Simulation summary

## Au2PtBa2 (Amm2, orthorhombic)
r2SCAN meta-GGA results
volume of the conventional unit cell: 590.4 Å³
number of atoms in the cell: 20
volume per atom: 29.52 Å³

## Bi2PbTe4 (C2/m, monoclinic)
rev-vdW-DF2 results
volume of the conventional unit cell (Z = 2): 486.9 Å³

## ScTlF6 (R-3, rhombohedral)
HSE06 hybrid DFT results
remark: doubtful: two programs disagree under PBEsol
volume of the conventional unit cell (hexagonal axes): 417.8 Å³
number of atoms in the cell: 24

## vacancy-ordered double perovskite rubidium hexachlorotitanate (Fm-3m, cubic)
DFT (PBE) results
volume of the conventional unit cell: 1065 Å³
number of atoms in the cell: 36